DFT results

orthorhombic La2Ni3Sn5 (Ibam, orthorhombic)
functional: DFT (r2SCAN)
states at Fermi level with spin-orbit coupling: 0.35 per eV per atom

orthorhombic CoPt (Cmcm, orthorhombic)
functional: DFT (r2SCAN)
states at Fermi level with spin-orbit coupling: 0.63 per eV per atom
cohesive energy with spin-orbit coupling: 4.99 eV/atom

BiRh2Te3 (P-3m1)
functional: r2SCAN+rVV10
states at Fermi level with spin-orbit coupling: 0.25 per eV per atom

rhombohedral Al4Ni2PtRu (R-3m, rhombohedral)
functional: DFT (r2SCAN)
states at Fermi level with spin-orbit coupling: 0.66 per eV per atom
cohesive energy with spin-orbit coupling: 5.11 eV/atom

BaPt2P2 (P4/nmm)
functional: DFT (r2SCAN)
states at Fermi level with spin-orbit coupling: 0.47 per eV per atom

orthorhombic AlCoPu (Amm2, orthorhombic)
functional: DFT (r2SCAN)
states at Fermi level with spin-orbit coupling: 0.76 per eV per atom

PdPt6Zn2 (C2/m)
functional: DFT (r2SCAN)
states at Fermi level with spin-orbit coupling: 0.89 per eV per atom

rhombohedral Al2Ba2Ir (R-3m, rhombohedral)
functional: DFT (r2SCAN)
states at Fermi level with spin-orbit coupling: 0.55 per eV per atom